First-principles data

Task: estimate the SOGGA result for Ba4Zn6TlSiSn8 in I-42m, No. 121 (remark: doubtful).
Answer: electronic density of states near the Fermi level (within about 0.4 eV) 0.291 states/eV per atom

Q: What does DFT-r2SCAN give for RuCa2B10 in Pbam, No. 55?
A: The atomic volume is 10.5 Å^3/atom.

Task: estimate the r2SCAN+rVV10 result for SnLa4SbSe2 in P2/m, No. 10.
Answer: shear modulus 34.4 GPa, modulus of elasticity in tension 86.9 GPa, transverse contraction ratio 0.26, mass per unit volume 6.24 g cm⁻³, bulk modulus of elasticity 61.0 GPa and A^U 1.6

Q: What does DD-RSH-CAM with spin-orbit coupling give for AlCdAgTe3 in I-42d, No. 122?
A: The computed energy gap is 1.89 eV.